Simulation summary

SrLa2AlN (P4/mmm) by OFR2 => volume of the conventional unit cell (5 atoms) 132.3 Å³
face-centered cubic Pt by SCAN => cell volume V (4 atoms) 59.15 Å³
zinc blende MgSe by PET-OMat-S (machine-learned potential) => unit-cell volume 215.9 Å³, number of atoms in the cell 8
TiTaO<sub>3</sub>F<sub>3</sub> (Pnma, orthorhombic) by r2SCAN+rVV10 => cell volume V (Z = 4) 459.2 Å³
Sr2LaAgSe4 (P2/m) by r2SCAN+rVV10 => volume of the unit cell (8 atoms) 227.0 Å³
WTaSi<sub>2</sub> (P-6m2, hexagonal) by r²SCAN => unit-cell volume (Z = 1) 61.57 Å³
Mg<sub>2</sub>Ge<sub>2</sub>S<sub>3</sub>Se (C2/m, monoclinic) by PBEsol => volume of the unit cell 304.6 Å³, number of formula units Z 2
Fe<sub>2</sub>CoGe (F-43m, cubic) by r2SCAN+rVV10 => volume of the unit cell 182.2 Å³, number of atoms in the cell 16, volume per atom 11.39 Å³
Co2Pd2Ni (I4mm) by PBEsol => unit-cell volume (Z = 2) 121.5 Å³
B1 NbC by PBE => volume of the unit cell 90.24 Å³, number of formula units Z 4
WMoSi<sub>4</sub> (C2/m, monoclinic) by PBE => cell volume V 163.9 Å³, number of atoms in the cell 12
PuAu<sub>5</sub> (P6/mmm, hexagonal) by HSE06 (remark: doubtful: the cell may not be fully relaxed) => cell volume 125.4 Å³, number of atoms in the cell 6